DFT results

Q: What does LDA give for Mg₂SrS₃ in P3̄m1?
A: The volume of the unit cell (Z = 1) is 119.5 Å³.

Task: estimate the r2SCAN result for CaZrGeO₅ in P1̄.
Answer: unit-cell volume (Z = 2) 212.8 Å³

Q: What does PBE give for NaZn₄Sb₃ in P4/mmm?
A: The volume of the conventional unit cell (Z = 1) is 206.2 Å³ and the volume per atom is 25.77 Å³.

Task: estimate the rev-vdW-DF2 result for tetragonal BiOBr.
Answer: volume of the unit cell (6 atoms) 127.1 Å³ and volume per atom 21.19 Å³

Q: What does MACE-MPA-0 (machine-learned potential) give for FeCu₄Se₃S in Cm?
A: The conventional cell volume (18 atoms) is 342.8 Å³.

Q: What does r2SCAN give for Ta4N5 in I4/m?
A: The cell volume V (18 atoms) is 200.9 Å³ and the volume per atom is 11.16 Å³.

Task: estimate the r2SCAN result for NbMo3 in Cmmm.
Answer: unit cell volume 129.5 Å³ and number of atoms in the cell 8

Task: estimate the r2SCAN+rVV10 result for Y₂Pt₂Te₅ in C2/m.
Answer: volume of the unit cell 1583 Å³ and number of formula units Z 6

Q: What does SevenNet-l3i5 (machine-learned potential) give for Cd₂SiGePSbAs₂ in P1?
A: The unit cell volume is 210.2 Å³ and the number of formula units Z is 1.

Q: What does PET-OMAD-S (machine-learned potential) give for Ti₂TaMoAl₈ in Pm?
A: The cell volume (Z = 1) is 184.8 Å³.

Task: estimate the r2SCAN result for IrAl2 in I4/mmm.
Answer: volume of the conventional unit cell (6 atoms) 84.90 Å³ and volume per atom 14.15 Å³

Task: estimate the PET-OMAD-S (machine-learned potential) result for Hf3Rh5 in Pbam.
Answer: unit cell volume (Z = 2) 252.7 Å³

Task: estimate the PBE+U result for Na₂CoMo₂O₈ in P1̄.
Answer: unit-cell volume (Z = 1) 160.8 Å³

Task: estimate the r2SCAN+rVV10 result for Na2Ca(OH)2S·6H2O in P4mm.
Answer: conventional cell volume 230.4 Å³ and number of formula units Z 1

Task: estimate the PET-OMAD-S (machine-learned potential) result for RhSb₂Se₈ in P1̄.
Answer: unit cell volume 254.2 Å³, number of formula units Z 1 and volume per atom 23.11 Å³

Q: What does r2SCAN give for D022 TiAl3 in I4/mmm?
A: The volume of the conventional unit cell is 125.2 Å³ and the number of formula units Z is 2.

Task: estimate the r2SCAN+D3(BJ) result for In2Ga2P3As in Cm.
Answer: cell volume V 372.3 Å³ and number of formula units Z 2

Task: estimate the r2SCAN result for YScGe3 in C2221.
Answer: unit cell volume 415.0 Å³ and number of formula units Z 4

Q: What does rev-vdW-DF2 give for SiBr₄ in P4̄3m?
A: The cell volume (5 atoms) is 176.5 Å³.

Task: estimate the MACE-MPA-0 (machine-learned potential) result for ZrTiO₄ in P2₁2₁2.
Answer: cell volume V 141.4 Å³ and number of atoms in the cell 12

Q: What does PET-OMat-S (machine-learned potential) give for FeMn₂CSi in P4/mmm?
A: The unit cell volume (Z = 1) is 51.64 Å³ and the volume per atom is 10.33 Å³.

Q: What does r2SCAN give for Zr₂Ru in I4/mmm?
A: The unit cell volume is 114.4 Å³ and the number of formula units Z is 2.

Q: What does HSE06 give for Cu₂ZnSiTeSe₃ in Cm?
A: The cell volume (16 atoms) is 364.6 Å³.

Q: What does r2SCAN give for CoBe₃ in Pm3̄n?
A: The volume of the unit cell is 67.52 Å³ and the number of formula units Z is 2.